orthorhombic ScZnGe in Pnma by DFT (r2SCAN) => scandium 3d occupation number per atom 2.0, occupied Sc 3d band center relative to the Fermi level -2.05 eV, zinc 3d occupation number per atom 9.9, occupied Zn 3d band center relative to the Fermi level -8.00 eV, germanium 4s occupation number per atom 1.5, occupied Ge 4s band center relative to the Fermi level -9.42 eV
monoclinic Hg2TcI8 in C2/m by r2SCAN+rVV10 => mercury 5d occupation number per atom 10, mercury 5d band centre (filled states only, valence band top at zero) -6.43 eV, technetium 4d occupation number per atom 5.6, technetium 4d band centre (filled states only, valence band top at zero) -2.97 eV, iodine 5p occupation number per atom 5.3, iodine 5p band centre (filled states only, valence band top at zero) -1.88 eV
monoclinic Y3Fe2Si4 in C2/m by DFT (r2SCAN) => yttrium 4d occupation number per atom 2.2, occupied Y 4d band center relative to the Fermi level -2.61 eV, iron 3d occupation number per atom 6.9, occupied Fe 3d band center relative to the Fermi level -2.32 eV, silicon 3p occupation number per atom 3.0, occupied Si 3p band center relative to the Fermi level -3.08 eV
monoclinic HfZrTiNiPd3As4 in Pm by DFT (r2SCAN) => hafnium 5d occupation number per atom 3.1, occupied Hf 5d band center relative to the Fermi level -3.25 eV, zirconium 4d occupation number per atom 3.0, occupied Zr 4d band center relative to the Fermi level -3.01 eV, titanium 3d occupation number per atom 2.9, occupied Ti 3d band center relative to the Fermi level -2.24 eV